1. ScNi4P3 [P4/mmm]: r²SCAN volume of the unit cell 99.60 Å³, number of formula units Z 1
2. HoN [Fm-3m]: revTPSS volume of the unit cell 114.2 Å³, number of atoms in the cell 8, volume per atom 14.27 Å³
3. Mg5Zn2O7 [Immm]: r²SCAN volume of the unit cell (Z = 2) 263.1 Å³, volume per atom 9.396 Å³
4. Sc3Ru2Ga [P4/mmm]: OFR2 volume of the unit cell 101.4 Å³, number of atoms in the cell 6
5. Th2Cu [I4/mcm]: r²SCAN volume of the unit cell (12 atoms) 305.5 Å³, volume per atom 25.46 Å³
6. BaCoCuP2 [I-4m2]: HSE volume of the unit cell (Z = 2) 187.4 Å³, volume per atom 18.74 Å³
7. ZnRuO4 [Cmmm]: r²SCAN+rVV10 volume of the unit cell (12 atoms) 125.5 Å³
8. Sr2Sb [I4/mmm]: GGA-PBEsol volume of the unit cell 433.1 Å³, number of formula units Z 4
9. InTlS2-III [P63/mmc]: GGA-PBEsol volume of the unit cell (8 atoms) 186.7 Å³
10. BeMgZnTe3 [P3m1]: GGA-PBEsol volume of the unit cell (Z = 1) 165.9 Å³, volume per atom 27.65 Å³
11. ScNbO4 [C2/c]: SevenNet-0 (machine-learned potential) volume of the unit cell (24 atoms) 274.7 Å³
12. B2 ScAl: HSE volume of the unit cell 38.16 Å³, number of formula units Z 1, volume per atom 19.08 Å³
13. AgCuC2 [C2/m]: r²SCAN volume of the unit cell (8 atoms) 92.73 Å³, volume per atom 11.59 Å³
14. Mg2GeO2Se2 [Cm]: PET-OMAD-S (machine-learned potential) volume of the unit cell (28 atoms) 559.7 Å³, volume per atom 19.99 Å³
15. TaSi3C4 [R3m]: r²SCAN volume of the unit cell (hexagonal axes, Z = 3) 271.4 Å³, volume per atom 11.31 Å³
16. MgF2 [I41/amd]: r²SCAN+D3 volume of the unit cell (12 atoms) 142.0 Å³
17. Ta2ZnGa5 [P-4m2]: r²SCAN volume of the unit cell 123.8 Å³, number of atoms in the cell 8, volume per atom 15.48 Å³
18. Hf3Mn4Si4 [Immm]: r²SCAN volume of the unit cell (22 atoms) 332.2 Å³, volume per atom 15.10 Å³
19. Cd3AlGa2Bi3Te3 [Cm]: HSE volume of the unit cell (Z = 2) 806.7 Å³, volume per atom 33.61 Å³
20. PdAu [R-3m]: GGA-PBEsol volume of the unit cell (hexagonal axes, Z = 3) 94.36 Å³, volume per atom 15.73 Å³
21. clinopyroxene calcium magnesium metasilicate: r²SCAN volume of the unit cell 439.6 Å³, number of atoms in the cell 40, volume per atom 10.99 Å³
22. ScAl4As5 [I-4]: GFN1-xTB (tight binding) volume of the unit cell 416.7 Å³, number of formula units Z 2, volume per atom 20.84 Å³
23. Pb5Zn8S8 [P3m1]: r²SCAN volume of the unit cell 482.6 Å³, number of formula units Z 1
24. Co2Ni2GeSi [P4mm]: GGA-PBEsol volume of the unit cell (6 atoms) 67.94 Å³, volume per atom 11.32 Å³